Au2 Y3 Zn9 (Immm, #71) by r²SCAN => plasma energy ħω_p 3.75 eV, RMS Fermi velocity 4.93 ×10⁵ m/s, product of electrical resistivity ρ and carrier mean free path λ 19.4 ×10⁻¹⁶ Ω m², smallest intraband plasma frequency 3.13 eV, Drude plasma energy (maximum over directions) 4.75 eV, resistivity scaling figure of merit ρλ for the best axis 13.2 ×10⁻¹⁶ Ω m²
C3 Hf1 Zr2 (P-3m1, #164) by r²SCAN => plasma energy ħω_p 3.37 eV, RMS Fermi velocity 6.69 ×10⁵ m/s, product of electrical resistivity ρ and carrier mean free path λ 30.8 ×10⁻¹⁶ Ω m², smallest intraband plasma frequency 3.34 eV, Drude plasma energy (maximum over directions) 3.38 eV, resistivity scaling figure of merit ρλ for the best axis 30.5 ×10⁻¹⁶ Ω m²
Mn4 Pd5 Pt1 (C2/m, #12) by r²SCAN => plasma energy ħω_p 3.25 eV, RMS Fermi velocity 4.20 ×10⁵ m/s, product of electrical resistivity ρ and carrier mean free path λ 22.8 ×10⁻¹⁶ Ω m², smallest intraband plasma frequency 2.70 eV, Drude plasma energy (maximum over directions) 3.69 eV, resistivity scaling figure of merit ρλ for the best axis 19.3 ×10⁻¹⁶ Ω m²
Ir1 Nb14 Pd1 (Cmmm, #65) by r²SCAN => plasma energy ħω_p 4.97 eV, RMS Fermi velocity 4.28 ×10⁵ m/s, product of electrical resistivity ρ and carrier mean free path λ 9.44 ×10⁻¹⁶ Ω m², smallest intraband plasma frequency 4.38 eV, Drude plasma energy (maximum over directions) 5.54 eV, resistivity scaling figure of merit ρλ for the best axis 7.71 ×10⁻¹⁶ Ω m²
Bi1 Sn1 Ti6 (Amm2, #38) by r²SCAN => plasma energy ħω_p 1.66 eV, RMS Fermi velocity 1.86 ×10⁵ m/s, product of electrical resistivity ρ and carrier mean free path λ 36.2 ×10⁻¹⁶ Ω m², smallest intraband plasma frequency 1.50 eV, Drude plasma energy (maximum over directions) 1.76 eV, resistivity scaling figure of merit ρλ for the best axis 34.6 ×10⁻¹⁶ Ω m²
B1 Er1 Fe4 (P6/mmm, #191) by r²SCAN => plasma energy ħω_p 3.40 eV, RMS Fermi velocity 3.94 ×10⁵ m/s, product of electrical resistivity ρ and carrier mean free path λ 19.3 ×10⁻¹⁶ Ω m², smallest intraband plasma frequency 2.72 eV, Drude plasma energy (maximum over directions) 4.44 eV, resistivity scaling figure of merit ρλ for the best axis 14.1 ×10⁻¹⁶ Ω m²
Ca1 Cu3 O6 Sr2 (P4/mmm, #123) by r²SCAN+U => plasma energy ħω_p 2.12 eV, RMS Fermi velocity 3.00 ×10⁵ m/s, product of electrical resistivity ρ and carrier mean free path λ 47.1 ×10⁻¹⁶ Ω m², smallest intraband plasma frequency 0.04 eV, Drude plasma energy (maximum over directions) 2.59 eV, resistivity scaling figure of merit ρλ for the best axis 31.4 ×10⁻¹⁶ Ω m²
Ge2 Sr1 Zn3 (C2/m, #12) by r²SCAN => plasma energy ħω_p 2.95 eV, RMS Fermi velocity 6.14 ×10⁵ m/s, product of electrical resistivity ρ and carrier mean free path λ 37.8 ×10⁻¹⁶ Ω m², smallest intraband plasma frequency 1.91 eV, Drude plasma energy (maximum over directions) 3.70 eV, resistivity scaling figure of merit ρλ for the best axis 26.0 ×10⁻¹⁶ Ω m²
Cu2InTe3 (Imm2) by r²SCAN+rVV10 => plasma energy ħω_p 3.35 eV, RMS Fermi velocity 5.41 ×10⁵ m/s, product of electrical resistivity ρ and carrier mean free path λ 24.6 ×10⁻¹⁶ Ω m², smallest intraband plasma frequency 3.04 eV, Drude plasma energy (maximum over directions) 3.61 eV, resistivity scaling figure of merit ρλ for the best axis 21.5 ×10⁻¹⁶ Ω m²
Ba2YGeSe5 (Cmc21) by r²SCAN+rVV10 => plasma energy ħω_p 2.17 eV, RMS Fermi velocity 11.0 ×10⁵ m/s, product of electrical resistivity ρ and carrier mean free path λ 115 ×10⁻¹⁶ Ω m², smallest intraband plasma frequency 0.10 eV, Drude plasma energy (maximum over directions) 3.75 eV, resistivity scaling figure of merit ρλ for the best axis 38.4 ×10⁻¹⁶ Ω m²
Al2 Mg3 Sr1 (C2/m, #12) by r²SCAN => plasma energy ħω_p 3.76 eV, RMS Fermi velocity 5.98 ×10⁵ m/s, product of electrical resistivity ρ and carrier mean free path λ 22.2 ×10⁻¹⁶ Ω m², smallest intraband plasma frequency 2.83 eV, Drude plasma energy (maximum over directions) 4.43 eV, resistivity scaling figure of merit ρλ for the best axis 16.5 ×10⁻¹⁶ Ω m²
As2 Co1 Cu1 Hf4 (Pm, #6) by r²SCAN => plasma energy ħω_p 1.80 eV, RMS Fermi velocity 1.98 ×10⁵ m/s, product of electrical resistivity ρ and carrier mean free path λ 32.1 ×10⁻¹⁶ Ω m², smallest intraband plasma frequency 1.23 eV, Drude plasma energy (maximum over directions) 2.11 eV, resistivity scaling figure of merit ρλ for the best axis 23.6 ×10⁻¹⁶ Ω m²
Cu1 Ir2 La2 (C2/c, #15) by r²SCAN => plasma energy ħω_p 2.79 eV, RMS Fermi velocity 3.32 ×10⁵ m/s, product of electrical resistivity ρ and carrier mean free path λ 22.4 ×10⁻¹⁶ Ω m², smallest intraband plasma frequency 2.48 eV, Drude plasma energy (maximum over directions) 3.13 eV, resistivity scaling figure of merit ρλ for the best axis 18.9 ×10⁻¹⁶ Ω m²
Ag2 Mg1 Zn2 (C2/m, #12) by r²SCAN => plasma energy ħω_p 7.60 eV, RMS Fermi velocity 12.2 ×10⁵ m/s, product of electrical resistivity ρ and carrier mean free path λ 10.9 ×10⁻¹⁶ Ω m², smallest intraband plasma frequency 6.86 eV, Drude plasma energy (maximum over directions) 8.43 eV, resistivity scaling figure of merit ρλ for the best axis 9.08 ×10⁻¹⁶ Ω m²
Dy1 Pt1 Sn1 (P-62m, #189) by r²SCAN => plasma energy ħω_p 2.95 eV, RMS Fermi velocity 5.01 ×10⁵ m/s, product of electrical resistivity ρ and carrier mean free path λ 29.2 ×10⁻¹⁶ Ω m², smallest intraband plasma frequency 2.31 eV, Drude plasma energy (maximum over directions) 3.94 eV, resistivity scaling figure of merit ρλ for the best axis 16.1 ×10⁻¹⁶ Ω m²
As1 Mg1 Pd1 (F-43m, #216) by r²SCAN => plasma energy ħω_p 6.01 eV, RMS Fermi velocity 7.47 ×10⁵ m/s, product of electrical resistivity ρ and carrier mean free path λ 10.7 ×10⁻¹⁶ Ω m²
Ag2 Sn1 Y2 (P4/mbm, #127) by r²SCAN => plasma energy ħω_p 3.85 eV, RMS Fermi velocity 5.32 ×10⁵ m/s, product of electrical resistivity ρ and carrier mean free path λ 19.5 ×10⁻¹⁶ Ω m², smallest intraband plasma frequency 2.64 eV, Drude plasma energy (maximum over directions) 5.52 eV, resistivity scaling figure of merit ρλ for the best axis 9.91 ×10⁻¹⁶ Ω m²
ScMnPd6 (P4/mmm) by r²SCAN => plasma energy ħω_p 3.94 eV, RMS Fermi velocity 3.30 ×10⁵ m/s, product of electrical resistivity ρ and carrier mean free path λ 13.3 ×10⁻¹⁶ Ω m², smallest intraband plasma frequency 3.19 eV, Drude plasma energy (maximum over directions) 4.27 eV, resistivity scaling figure of merit ρλ for the best axis 12.0 ×10⁻¹⁶ Ω m²
Ag2 La5 Rh2 (Cmce, #64) by r²SCAN => plasma energy ħω_p 2.30 eV, RMS Fermi velocity 2.23 ×10⁵ m/s, product of electrical resistivity ρ and carrier mean free path λ 23.4 ×10⁻¹⁶ Ω m², smallest intraband plasma frequency 1.90 eV, Drude plasma energy (maximum over directions) 2.80 eV, resistivity scaling figure of merit ρλ for the best axis 17.5 ×10⁻¹⁶ Ω m²
LaPd2InGa2 (P-3m1) by r²SCAN => plasma energy ħω_p 5.07 eV, RMS Fermi velocity 5.74 ×10⁵ m/s, product of electrical resistivity ρ and carrier mean free path λ 12.0 ×10⁻¹⁶ Ω m², smallest intraband plasma frequency 3.74 eV, Drude plasma energy (maximum over directions) 5.62 eV, resistivity scaling figure of merit ρλ for the best axis 10.2 ×10⁻¹⁶ Ω m²
Be6 Cu6 Ti1 (Immm, #71) by r²SCAN => plasma energy ħω_p 3.92 eV, RMS Fermi velocity 3.52 ×10⁵ m/s, product of electrical resistivity ρ and carrier mean free path λ 12.9 ×10⁻¹⁶ Ω m², smallest intraband plasma frequency 3.78 eV, Drude plasma energy (maximum over directions) 4.07 eV, resistivity scaling figure of merit ρλ for the best axis 12.7 ×10⁻¹⁶ Ω m²
Ni6 P4 Y1 (P-6m2, #187) by r²SCAN => plasma energy ħω_p 3.38 eV, RMS Fermi velocity 3.86 ×10⁵ m/s, product of electrical resistivity ρ and carrier mean free path λ 17.5 ×10⁻¹⁶ Ω m², smallest intraband plasma frequency 3.03 eV, Drude plasma energy (maximum over directions) 3.99 eV, resistivity scaling figure of merit ρλ for the best axis 12.9 ×10⁻¹⁶ Ω m²
SrPd2InSn (P21/m) by r²SCAN => plasma energy ħω_p 4.69 eV, RMS Fermi velocity 5.99 ×10⁵ m/s, product of electrical resistivity ρ and carrier mean free path λ 14.5 ×10⁻¹⁶ Ω m², smallest intraband plasma frequency 4.05 eV, Drude plasma energy (maximum over directions) 5.09 eV, resistivity scaling figure of merit ρλ for the best axis 11.9 ×10⁻¹⁶ Ω m²
Ga3 Nb1 Ru4 (Pmmm, #47) by r²SCAN => plasma energy ħω_p 4.35 eV, RMS Fermi velocity 4.82 ×10⁵ m/s, product of electrical resistivity ρ and carrier mean free path λ 13.3 ×10⁻¹⁶ Ω m², smallest intraband plasma frequency 3.45 eV, Drude plasma energy (maximum over directions) 5.29 eV, resistivity scaling figure of merit ρλ for the best axis 9.55 ×10⁻¹⁶ Ω m²
B4 Co4 Gd1 (P4<sub>2</sub>/nmc, #137) by r²SCAN => plasma energy ħω_p 2.97 eV, RMS Fermi velocity 3.32 ×10⁵ m/s, product of electrical resistivity ρ and carrier mean free path λ 20.3 ×10⁻¹⁶ Ω m², smallest intraband plasma frequency 2.62 eV, Drude plasma energy (maximum over directions) 3.13 eV, resistivity scaling figure of merit ρλ for the best axis 18.7 ×10⁻¹⁶ Ω m²
Mg8 Pd1 Si2 (C2/m, #12) by r²SCAN => plasma energy ħω_p 3.60 eV, RMS Fermi velocity 6.71 ×10⁵ m/s, product of electrical resistivity ρ and carrier mean free path λ 26.5 ×10⁻¹⁶ Ω m², smallest intraband plasma frequency 3.10 eV, Drude plasma energy (maximum over directions) 3.91 eV, resistivity scaling figure of merit ρλ for the best axis 23.3 ×10⁻¹⁶ Ω m²
Ni3Zn4 (R-3m) by r²SCAN => plasma energy ħω_p 5.82 eV, RMS Fermi velocity 5.50 ×10⁵ m/s, product of electrical resistivity ρ and carrier mean free path λ 8.58 ×10⁻¹⁶ Ω m², smallest intraband plasma frequency 5.49 eV, Drude plasma energy (maximum over directions) 5.98 eV, resistivity scaling figure of merit ρλ for the best axis 8.04 ×10⁻¹⁶ Ω m²
Cu1 Ge1 Ni1 Rh1 (F-43m, #216) by r²SCAN => plasma energy ħω_p 5.67 eV, RMS Fermi velocity 4.58 ×10⁵ m/s, product of electrical resistivity ρ and carrier mean free path λ 9.00 ×10⁻¹⁶ Ω m²
Al1 Se4 Y5 (I4/m, #87) by r²SCAN => plasma energy ħω_p 3.68 eV, RMS Fermi velocity 6.46 ×10⁵ m/s, product of electrical resistivity ρ and carrier mean free path λ 23.7 ×10⁻¹⁶ Ω m², smallest intraband plasma frequency 3.43 eV, Drude plasma energy (maximum over directions) 4.14 eV, resistivity scaling figure of merit ρλ for the best axis 19.2 ×10⁻¹⁶ Ω m²
CsCl-type LiHg by r²SCAN => plasma energy ħω_p 8.41 eV, RMS Fermi velocity 12.9 ×10⁵ m/s, product of electrical resistivity ρ and carrier mean free path λ 9.13 ×10⁻¹⁶ Ω m²
Au2 Pd3 Sn2 (R-3m, #166) by r²SCAN => plasma energy ħω_p 6.40 eV, RMS Fermi velocity 8.44 ×10⁵ m/s, product of electrical resistivity ρ and carrier mean free path λ 10.5 ×10⁻¹⁶ Ω m², smallest intraband plasma frequency 5.20 eV, Drude plasma energy (maximum over directions) 6.92 eV, resistivity scaling figure of merit ρλ for the best axis 9.34 ×10⁻¹⁶ Ω m²
Al1 Ir1 Th1 (P-62m, #189) by r²SCAN => plasma energy ħω_p 3.10 eV, RMS Fermi velocity 3.88 ×10⁵ m/s, product of electrical resistivity ρ and carrier mean free path λ 20.7 ×10⁻¹⁶ Ω m², smallest intraband plasma frequency 2.62 eV, Drude plasma energy (maximum over directions) 3.88 eV, resistivity scaling figure of merit ρλ for the best axis 13.3 ×10⁻¹⁶ Ω m²